{"compound": "HfZrPdZn", "space_group": "P4mm", "method": "r2SCAN", "distance to the convex hull [meV atom⁻¹]": 73, "atomisation energy per atom [eV/atom]": 4.84, "DOS(E_F) [per eV per atom]": 0.70, "unrenormalised electronic heat capacity coefficient [mJ/(mol K²)]": 6.56, "D_calc [g/cm³]": 10.04, "DFT+SOC formation energy [eV/atom]": -0.431}
{"compound": "Ag5Al4", "space_group": "I4/mmm", "method": "r2SCAN", "distance to the convex hull [meV atom⁻¹]": 55, "atomisation energy per atom [eV/atom]": 3.18, "DOS(E_F) [per eV per atom]": 0.33, "unrenormalised electronic heat capacity coefficient [mJ/(mol K²)]": 6.93, "D_calc [g/cm³]": 7.28}
{"compound": "BaPt2BiSb", "space_group": "P21/m", "method": "r2SCAN+rVV10", "distance to the convex hull [meV atom⁻¹]": 21, "atomisation energy per atom [eV/atom]": 4.75, "DOS(E_F) [per eV per atom]": 0.53, "unrenormalised electronic heat capacity coefficient [mJ/(mol K²)]": 6.30, "D_calc [g/cm³]": 11.37, "DFT+SOC formation energy [eV/atom]": -0.728}
{"compound": "LaUS3", "space_group": "Pnma", "method": "r2SCAN", "distance to the convex hull [meV atom⁻¹]": 0.0, "atomisation energy per atom [eV/atom]": 5.89, "DOS(E_F) [per eV per atom]": 0.16, "unrenormalised electronic heat capacity coefficient [mJ/(mol K²)]": 1.90, "D_calc [g/cm³]": 6.53, "DFT+SOC formation energy [eV/atom]": -2.220}
{"compound": "ScMg4Zr2", "space_group": "I4/mmm", "method": "r2SCAN", "distance to the convex hull [meV atom⁻¹]": 15, "atomisation energy per atom [eV/atom]": 3.20, "DOS(E_F) [per eV per atom]": 0.79, "unrenormalised electronic heat capacity coefficient [mJ/(mol K²)]": 13.09, "D_calc [g/cm³]": 3.37}
{"compound": "Y6Pd5Sn", "space_group": "Cmmm", "method": "r2SCAN", "distance to the convex hull [meV atom⁻¹]": 73, "atomisation energy per atom [eV/atom]": 4.89, "DOS(E_F) [per eV per atom]": 0.62, "unrenormalised electronic heat capacity coefficient [mJ/(mol K²)]": 17.4, "D_calc [g/cm³]": 7.34, "DFT+SOC formation energy [eV/atom]": -0.845}
{"compound": "Co2IrNb4Se12", "space_group": "C2/m", "method": "r2SCAN+rVV10", "distance to the convex hull [meV atom⁻¹]": 42, "atomisation energy per atom [eV/atom]": 4.81, "DOS(E_F) [per eV per atom]": 0.20, "unrenormalised electronic heat capacity coefficient [mJ/(mol K²)]": 9.1, "D_calc [g/cm³]": 6.74, "DFT+SOC formation energy [eV/atom]": -0.756}
{"compound": "Hf3Fe2In3", "space_group": "P-62m", "method": "r2SCAN", "distance to the convex hull [meV atom⁻¹]": 83, "atomisation energy per atom [eV/atom]": 4.62, "DOS(E_F) [per eV per atom]": 0.41, "unrenormalised electronic heat capacity coefficient [mJ/(mol K²)]": 7.76, "D_calc [g/cm³]": 10.84, "DFT+SOC formation energy [eV/atom]": -0.177}
{"compound": "CuMn4AlSe8", "space_group": "F-43m", "method": "r2SCAN", "distance to the convex hull [meV atom⁻¹]": 24, "atomisation energy per atom [eV/atom]": 3.66, "DOS(E_F) [per eV per atom]": 0.39, "unrenormalised electronic heat capacity coefficient [mJ/(mol K²)]": 12.9, "D_calc [g/cm³]": 5.25}
{"compound": "rutile SnO2", "space_group": "P42/mnm", "method": "PET-OMAD-S (machine-learned potential)", "mean linear expansion coefficient α at 300 K [×10⁻⁶ K⁻¹]": 4.070, "thermodynamic Grüneisen parameter γ_th at 300 K": 0.848, "constant-pressure heat capacity at 300 K [J/(mol K)]": 56.88, "entropy S at T = 298.15 K [J/(mol K)]": 55.95, "expt.": "linear thermal expansion coefficient 3.4 10⁻⁶/K (300 K, average over axes), Grüneisen parameter 0.88, heat capacity 52.6 J/(mol K) (tetragonal, 298 K), standard entropy 49 J/(mol K) (tetragonal, 298.15 K)"}
{"compound": "ScRh2Pt", "space_group": "P4/mmm", "method": "r2SCAN", "distance to the convex hull [meV atom⁻¹]": 0.0, "atomisation energy per atom [eV/atom]": 5.98, "DOS(E_F) [per eV per atom]": 0.79, "unrenormalised electronic heat capacity coefficient [mJ/(mol K²)]": 7.44, "D_calc [g/cm³]": 12.27, "DFT+SOC formation energy [eV/atom]": -0.822}
{"compound": "CaAg2Zn9", "space_group": "R-3m", "method": "r2SCAN", "distance to the convex hull [meV atom⁻¹]": 33, "atomisation energy per atom [eV/atom]": 1.91, "DOS(E_F) [per eV per atom]": 0.21, "unrenormalised electronic heat capacity coefficient [mJ/(mol K²)]": 6.0, "D_calc [g/cm³]": 7.38}
{"compound": "Y6Co2Pd", "space_group": "Immm", "method": "r2SCAN", "distance to the convex hull [meV atom⁻¹]": 44, "atomisation energy per atom [eV/atom]": 4.47, "DOS(E_F) [per eV per atom]": 0.90, "unrenormalised electronic heat capacity coefficient [mJ/(mol K²)]": 19.08, "D_calc [g/cm³]": 5.74}
{"compound": "Y3SeS2", "space_group": "P-3m1", "method": "r2SCAN", "distance to the convex hull [meV atom⁻¹]": 13, "atomisation energy per atom [eV/atom]": 5.64, "DOS(E_F) [per eV per atom]": 0.48, "unrenormalised electronic heat capacity coefficient [mJ/(mol K²)]": 6.72, "D_calc [g/cm³]": 5.15}
{"compound": "Al2Se2S", "space_group": "C2/m", "method": "r2SCAN+rVV10", "vibrational entropy at 50 K [J/(mol K)]": 14.5, "vibrational entropy at 100 K [J/(mol K)]": 45.5, "vibrational entropy at 200 K [J/(mol K)]": 102.0, "vibrational entropy at 298 K [J/(mol K)]": 144.0, "vibrational entropy at 600 K [J/(mol K)]": 225.5, "vibrational entropy at 1000 K [J/(mol K)]": 288.0}
{"compound": "MoFe11C4", "space_group": "P1", "method": "r2SCAN", "distance to the convex hull [meV atom⁻¹]": 199, "atomisation energy per atom [eV/atom]": 5.28, "DOS(E_F) [per eV per atom]": 0.54, "unrenormalised electronic heat capacity coefficient [mJ/(mol K²)]": 20.3, "D_calc [g/cm³]": 7.84}